{"formula": "tetragonal NiSn₄", "sg": "#139", "xc": "PBEsol+DMFT", "electronic heat capacity coefficient γ [mJ/(mol K²)]": 6.045}
{"formula": "monoclinic Ti₂CrMn₂Fe", "sg": "#12", "xc": "PBEsol+DMFT", "electronic heat capacity coefficient γ [mJ/(mol K²)]": 38.796}
{"formula": "orthorhombic Sr₂Ni₂Al", "sg": "#71", "xc": "PBEsol+DMFT", "electronic heat capacity coefficient γ [mJ/(mol K²)]": 5.235}
{"formula": "hexagonal Sr₂PdGa₃", "sg": "#187", "xc": "PBEsol+DMFT", "electronic heat capacity coefficient γ [mJ/(mol K²)]": 9.594}
{"formula": "orthorhombic Nb₂VAu", "sg": "#40", "xc": "PBEsol+DMFT", "electronic heat capacity coefficient γ [mJ/(mol K²)]": 31.876}
{"formula": "orthorhombic CoPt₅", "sg": "#65", "xc": "PBEsol+DMFT", "electronic heat capacity coefficient γ [mJ/(mol K²)]": 83.28}
{"formula": "cubic LaNi₄Ag", "sg": "#216", "xc": "PBEsol+DMFT", "electronic heat capacity coefficient γ [mJ/(mol K²)]": 41.850}
{"formula": "WRuB4", "sg": "P-6m2", "case": "(11-20) surface, 7.3 Å film", "xc": "PBEsol+DMFT", "electronic heat capacity coefficient γ [mJ/(mol K²)]": 8.610}
{"formula": "B2 WMo", "xc": "PBEsol+DMFT", "electronic heat capacity coefficient γ [mJ/(mol K²)]": 2.924}
{"formula": "orthorhombic La₂NiZn", "sg": "#38", "case": "biaxially strained by -1.5% in the (001) plane", "xc": "PBEsol+DMFT", "electronic heat capacity coefficient γ [mJ/(mol K²)]": 10.876}
{"formula": "orthorhombic Zr₂Nb₂CB₃", "sg": "#65", "xc": "PBEsol+DMFT", "electronic heat capacity coefficient γ [mJ/(mol K²)]": 4.960}
{"formula": "Ti3GeN2", "sg": "P63/mmc", "case": "-2.25% biaxial strain in the (11-20) plane", "xc": "PBEsol+DMFT", "electronic heat capacity coefficient γ [mJ/(mol K²)]": 7.542}